Simulation summary

Calculations on monolayer Bi2Se3 on NiAl(110) with r2SCAN+rVV10 with HSE06 band edges (remark: the sheet didn't stay whole; this method failed a lab check: a barrier's change between two contacts, against spectra) yield a p-type Schottky barrier of 1.71 eV.